Calculated properties

Formula  Space group  System  Method  Remark  Result
C10H10N4O2S2  P-1  -  r2SCAN+rVV10 shifted to the HSE06 gap  -  principal refractive index at 589 nm (19° from a) 1.72; n(589 nm) at 49° from c 1.84; refractive index at 589 nm for light polarized at 26° to b 1.93
Sr4Bi2O  P21/m, monoclinic  conduction-band electrons  r2SCAN+SOC  The undoped crystal's own electrons and holes change the coefficient by 10 μV/K or more up to 10¹⁸ per cm³ at 600 K and up to 10¹⁹ at 900 K, and the second set's often at heavier doping and lower temperature too. Those values hang on the gap, and on giving electrons and holes the same relaxation time. r2SCAN usually makes a gap too narrow. HSE06 gives these bands a gap of 0.14 eV  peak τ-scaled power factor σS²/τ at 300 K 1.5 ×10¹⁰ W/(m K² s); peak τ-scaled power factor σS²/τ at 600 K 8.3 ×10¹⁰ W/(m K² s); peak τ-scaled power factor σS²/τ at 900 K 18 ×10¹⁰ W/(m K² s)
Au4HgP10  R3m, rhombohedral  -  r²SCAN  -  ε″ (interband, 3 eV) 13; ε″ (interband, 5 eV) 11
FeP3O9  P212121, orthorhombic  -  HSE06  -  largest sphere-integrated Fe moment magnitude 4.13 Bohr magnetons
Cs4U2V2O13  Pmmn  -  r²SCAN  -  hull distance 0.0 meV/atom; crystal binding energy relative to isolated atoms 5.70 eV/atom; calculated density 5.27 g cm⁻³; formation energy with SOC -2.863 eV/atom
TiNbTe4  P2/m, monoclinic  -  r2SCAN+rVV10  -  average Bader volume per Ti atom 10.9 Å3; average Bader volume per Nb atom 15.5 Å3; average Bader volume per Te atom 34.2 Å3
C2H8Br2Si2  Pbca  -  r2SCAN+rVV10 shifted to the HSE06 gap  -  lowest photon energy with direct absorption coefficient α_dir ≥ 1 μm⁻¹ 6.09 eV; calculated E_onset − E_g 0.12 eV; lowest photon energy with direct absorption coefficient α_dir ≥ 10 μm⁻¹ 6.88 eV; absorption coefficient at 589 nm from direct transitions 0.00 per μm; η_max of an ideal 0.5 μm thick solar cell (direct transitions only) 0.0 %
MnIn2F6  P-1, triclinic  -  r2SCAN+U  -  elastic shear modulus 27.1 GPa; Young's modulus (Y) 70.7 GPa; lateral contraction ratio ν 0.30; calculated density 5.31 g cm⁻³; bulk modulus B 54.3 GPa; elastic anisotropy index Aᵁ 1.3
Mg3Y3AuAgCu  P3  -  r2SCAN+D3(BJ)  -  N(E) within ~0.4 eV of E_F 0.746 states/eV per atom
ScCd2BiO6  R3, rhombohedral  -  r²SCAN  -  calculated density 7.369 g cm⁻³; nearest-neighbor distance averaged over all atoms 2.108 Å; lattice parameter a 5.584 Å; lattice constant c 14.39 Å; Cd-site bond length averaged over the 3 nearest neighbours 2.222 Å
C18H16N2  P-1, triclinic  -  HSE06  -  calculated band gap 2.88 eV
Ba3SrSb2O9  P-1, triclinic  interstitial H (H_i)  r2SCAN with HSE06 band edges  -  number of unpaired electrons (q = +1) 0.00; number of unpaired electrons (q = 0) 1; number of unpaired electrons (q = -1) 0.00
KCu2AsBr6  R-3, rhombohedral  -  r2SCAN+rVV10  -  hull distance 86 meV/atom; crystal binding energy relative to isolated atoms 2.77 eV/atom; calculated density 4.05 g cm⁻³
Cs4Sc6CCl13  I41/amd  -  r2SCAN+rVV10  -  n(Cs 5p) per atom summed over filled states 6.0; occupied Cs 5p band center relative to the Fermi level -10.88 eV; n(Sc 3d) per atom summed over filled states 1.8; occupied Sc 3d band center relative to the Fermi level -2.98 eV; n(C 2p) per atom summed over filled states 3.4; occupied C 2p band center relative to the Fermi level -3.23 eV
TiWS2Te2  P-6m2, hexagonal  -  r2SCAN+rVV10  -  average volume per atom 22.3 A^3/atom
melt-quenched amorphous Ag–Se (17 at.% Ag and 83 at.% Se)  -  -  r2SCAN+rVV10  a learned potential made the glass  vibrational specific heat (harmonic, T = 100 K) 0.227 kJ/(kg K); vibrational specific heat (harmonic, T = 150 K) 0.260 kJ/(kg K); vibrational specific heat (harmonic, T = 200 K) 0.274 kJ/(kg K); vibrational specific heat (harmonic, T = 250 K) 0.282 kJ/(kg K); vibrational specific heat (harmonic, T = 300 K) 0.287 kJ/(kg K); vibrational specific heat (harmonic, T = 400 K) 0.291 kJ/(kg K)
ZnGaAlSe4  I-4, tetragonal  hole carriers  HSE06+SOC  -  peak τ-scaled power factor σS²/τ at 300 K 9.3 ×10¹⁰ W/(m K² s); peak τ-scaled power factor σS²/τ at 600 K 32 ×10¹⁰ W/(m K² s); peak τ-scaled power factor σS²/τ at 900 K 54 ×10¹⁰ W/(m K² s)
Hf3AlN2  Immm, orthorhombic  -  HSE06  doubtful: it includes the strain energy of another functional's geometry  ΔE_f -0.93 eV/atom
EuTa2O6  Pnma, orthorhombic  -  r²SCAN  -  electron effective mass m_n* (density of states) 4.1 mₑ; N_c at 300 K 2.1e+20 cm^-3; separation between the lowest conduction band and the next one of the same spin 0.00 eV; m_h 25 mₑ; DOS effective mass m*_DOS (holes) 26 mₑ; N_V (300 K) 3.3e+21 cm^-3
Ca3MgIn12  P4/mmm, tetragonal  neutral Mg on the Ca site (Mg_Ca) (site 1 of 2), simulation box of 32 atoms  optPBE-vdW  -  N(E) within ~0.4 eV of E_F 0.492 states/eV per atom
CdSnSCl2  Cmcm  -  r2SCAN+rVV10  -  intralayer electron effective mass 0.55 mₑ; electron effective mass m_n* (density of states) 1.0 mₑ; N_c at 300 K 2.7e+19 cm^-3; spacing of the two lowest CBs 0.25 eV; m_h 2.3 mₑ; effective mass of holes within the layers 2.5 mₑ
Cs3Ag2ScCl8  P-3m1  -  r2SCAN+SOC  -  spin splitting of the valence band 0.00 meV; valence-band spin-splitting constant 0.00 eV Å; conduction-electron spin splitting 0.00 meV; SOC-induced spin-splitting parameter α (conduction band) 0.00 eV Å
AgAuF4  Fddd  -  r²SCAN  -  elastic shear modulus 13.7 GPa; Young's modulus (Y) 36.5 GPa; lateral contraction ratio ν 0.34; calculated density 7.01 g cm⁻³; bulk modulus B 33.1 GPa; elastic anisotropy index Aᵁ 1.3
TaRhSn  F-43m, cubic  conduction-band electrons  r2SCAN+SOC  The undoped crystal's own electrons and holes change the coefficient by 10 μV/K or more up to 10¹⁸ per cm³ at 900 K, and the second set's often at heavier doping and lower temperature too. Those values hang on the gap, and on giving electrons and holes the same relaxation time. HSE06 gives these bands a gap of 1.45 eV  Seebeck coefficient at 300 K and a carrier concentration of 1e+18 cm⁻³ -456 uV/K; Seebeck coefficient at 300 K and a carrier concentration of 1e+19 cm⁻³ -263 uV/K; Seebeck coefficient at 300 K and a carrier concentration of 1e+20 cm⁻³ -100 uV/K; Seebeck coefficient at 300 K and a carrier concentration of 1e+21 cm⁻³ -26 uV/K